Mg2Zn5FeSe4Te4 [P3m1], far configuration; PBEsol (remark: doubtful: the cells may differ in a second way, such as a distortion that only some of them made, so their differences needn't come from the stated change); interaction energy of the pair (negative for attraction) -0.041 eV
Cs6Pt3CP5 [P1], far configuration; B3LYP (remark: doubtful: it includes the strain energy of another functional's geometry); interaction energy of the pair (negative for attraction) 0.035 eV